Computed values

crystal & space group & case & functional & remark & result & measured \\
\hline
ZrAsSe & #71 & - & r2SCANh & - & density ρ 6.61 g/cm^3; formation energy with respect to competing phases -7 meV atom⁻¹ & - \\
Al$_{4}$NP$_{3}$ & #160 & - & r2SCAN meta-GGA & - & density ρ 2.499 g/cm^3; average nearest-neighbor distance 2.187 Å; unit-cell parameter a 3.686 Å; lattice parameter c 36.39 Å; mean radius of the first coordination shell around the aluminum site 2.257 Å & - \\
amorphous As–Sb–Te (13 at.% As, 10 at.% Sb and 77 at.% Te) & - & - & r2SCAN+rVV10 & - & density ρ 5.695 g/cm^3; average number of nearest neighbors per atom 2.420; avg. bond length 2.806 Å; formation energy per atom 0.090 eV per atom & - \\
Cd$_{5}$Au$_{4}$Cs$_{2}$ & #69 & - & r2SCAN meta-GGA & - & density ρ 8.31 g/cm^3; formation energy with respect to competing phases 34 meV atom⁻¹; cohesive energy 2.09 eV per atom; total density of states (TDOS) at E$_{F}$ 0.25 per eV per atom & - \\
MnNa$_{2}$O$_{3}$ & #12 & - & r2SCAN meta-GGA & - & density ρ 4.02 g/cm^3; formation energy with respect to competing phases -72 meV atom⁻¹; cohesive energy 4.31 eV per atom & - \\
Rh$_{3}$LiO$_{6}$ & #8 & - & r2SCAN meta-GGA & - & density ρ 6.69 g/cm^3; formation energy with respect to competing phases 7 meV atom⁻¹; cohesive energy 4.64 eV per atom; total density of states (TDOS) at E$_{F}$ 0.19 per eV per atom & - \\
ordered NaZnSb$_{0.5}$As$_{0.5}$ & #115 & - & DFT (PBEsol) & - & density ρ 4.639 g/cm^3; average nearest-neighbor distance 2.751 Å; unit-cell parameter a 4.548 Å; lattice parameter c 6.461 Å; average Sb-site bond length (8 nearest neighbors) 2.836 Å & - \\
amorphous SiLaAlO$_{x}$ (Si:La:Al = 53:29:18) & - & - & a learned potential & - & density ρ 3.652 g/cm^3; atomic density 68.890 atoms/nm³; average coordination number of the cations 4.924 & - \\
CrIn$_{2}$O$_{3}$ & #1 & - & r2SCAN+U & - & density ρ 6.61 g/cm^3; formation energy with respect to competing phases 74 meV atom⁻¹; total density of states (TDOS) at E$_{F}$ 0.06 per eV per atom & - \\
TaSi & #62 & - & r2SCAN meta-GGA & - & density ρ 11.45 g/cm^3; cohesive energy 6.74 eV per atom; total density of states (TDOS) at E$_{F}$ 0.47 per eV per atom & - \\
ordered Hf$_{0.5}$Ti$_{0.5}$NiSi$_{4}$ & #10 & - & r2SCAN meta-GGA & - & density ρ 5.238 g/cm^3; average nearest-neighbor distance 2.360 Å; unit-cell parameter a 6.360 Å; b 3.677 Å; lattice parameter c 7.994 Å; lattice angle β of the conventional cell 105.4 degrees & - \\
La8Ru3Rh2 & C2/m & - & r2SCAN meta-GGA & - & density ρ 6.91 g/cm^3 & - \\
ordered Na$_{0.5}$Li$_{0.5}$Ge & #122 & NSP calculation & r2SCAN meta-GGA & - & density ρ 2.63 g/cm^3; cohesive energy 2.77 eV per atom & - \\
TcFe$_{2}$O$_{5}$ & #165 & - & r2SCAN+U & - & density ρ 5.74 g/cm^3; formation energy with respect to competing phases 79 meV atom⁻¹ & - \\
AlN & #36 & - & r2SCAN meta-GGA & - & density ρ 3.24 g/cm^3; formation energy with respect to competing phases 22 meV atom⁻¹; cohesive energy 5.81 eV per atom & AlN (P63mc): density = 3.3 g/cm³ (ceramic, AlN > 97%), cohesive energy = 5.76 eV per atom (heats of formation) \\
IrAlSe$_{3}$ & #62 & - & r2SCAN+rVV10 & - & density ρ 6.52 g/cm^3; formation energy with respect to competing phases 56 meV atom⁻¹; cohesive energy 4.53 eV per atom & - \\
Ag2CuSbO4 & P1 & - & r2SCAN+rVV10 & - & density ρ 7.36 g/cm^3; formation energy with respect to competing phases 49 meV atom⁻¹; cohesive energy 3.98 eV per atom; total density of states (TDOS) at E$_{F}$ 0.16 per eV per atom & - \\
Au$_{2}$LaCa$_{3}$ & #26 & - & r2SCAN meta-GGA & - & density ρ 5.97 g/cm^3; formation energy with respect to competing phases 27 meV atom⁻¹; cohesive energy 3.45 eV per atom; total density of states (TDOS) at E$_{F}$ 0.63 per eV per atom & - \\
Ga$_{2}$ZnGeN$_{4}$ & #26 & - & r2SCAN meta-GGA & - & density ρ 6.07 g/cm^3; formation energy with respect to competing phases 2 meV atom⁻¹; cohesive energy 4.24 eV per atom & - \\
ordered AlCuSTe$_{0.5}$Se$_{0.5}$ & #8 & - & HSE06 hybrid DFT & - & density ρ 4.767 g/cm^3; average nearest-neighbor distance 2.384 Å; unit-cell parameter a 14.19 Å; b 3.699 Å; lattice parameter c 6.448 Å; lattice angle β of the conventional cell 111.6 degrees & - \\
AlGaMg$_{2}$O$_{5}$ & #9 & - & r2SCAN meta-GGA & - & density ρ 4.14 g/cm^3; cohesive energy 5.43 eV per atom & - \\
Ti$_{4}$La$_{2}$O$_{11}$ & #167 & - & r2SCAN meta-GGA & - & density ρ 5.56 g/cm^3; formation energy with respect to competing phases 70 meV atom⁻¹; cohesive energy 6.87 eV per atom & - \\
V$_{2}$LiO$_{4}$ & #74 & - & r2SCAN+U & - & density ρ 4.01 g/cm^3; formation energy with respect to competing phases 24 meV atom⁻¹ & - \\
Sb10Se3 & R-3m & - & r2SCAN+D4 & - & density ρ 6.26 g/cm^3; total density of states (TDOS) at E$_{F}$ 0.08 per eV per atom & - \\
SrLa3V4O16 & P-4m2 & - & r2SCAN meta-GGA & - & density ρ 4.35 g/cm^3 & - \\
CaCd2Se3 & Imm2 & - & r2SCAN+rVV10 & - & density ρ 4.56 g/cm^3; formation energy with respect to competing phases 136 meV atom⁻¹; cohesive energy 3.29 eV per atom & - \\
Ti3NbC4 & Pm-3m & - & r2SCAN meta-GGA & - & density ρ 5.66 g/cm^3; formation energy with respect to competing phases 2 meV atom⁻¹; cohesive energy 7.29 eV per atom; total density of states (TDOS) at E$_{F}$ 0.23 per eV per atom & - \\
ScMnBi$_{2}$O$_{6}$ & #14 & - & r2SCAN meta-GGA & - & density ρ 8.14 g/cm^3; formation energy with respect to competing phases 71 meV atom⁻¹; cohesive energy 4.96 eV per atom & - \\
As$_{2}$O$_{5}$ & #19 & - & r2SCAN+rVV10 & - & density ρ 4.52 g/cm^3; formation energy with respect to competing phases -155 meV atom⁻¹; cohesive energy 4.17 eV per atom & cohesive energy = 4.32 eV per atom; As2O5 (amorphous): density = 4.32 g/cm³ (298 K) \\
amorphous Zn-In-Ga-O (cation ratio Zn:In:Ga = 43:33:24) & - & - & r2SCAN+rVV10 & a learned potential made the glass & density ρ 6.01 g/cm^3 & - \\
amorphous Al61Zr30Si9 oxide & - & - & r2SCAN+rVV10 & a learned potential made the glass & density ρ 3.881 g/cm^3; Young modulus 140.754 GPa; average coordination number of the cations 5.005; avg. bond length 1.913 Å; formation energy per atom -3.323 eV per atom & - \\
amorphous Si42B29Ge18Al11 oxide & - & - & r2SCAN+rVV10 & a learned potential made the glass & density ρ 2.480 g/cm^3; Young modulus 53.412 GPa; average coordination number of the cations 3.712; avg. bond length 1.599 Å; formation energy per atom -2.627 eV per atom & - \\